Calculated properties

yttrium chromate(V) (space group I41/amd) by r²SCAN+D3 (remark: D3 may have made this false) => spin moment of Cr 0.80 μB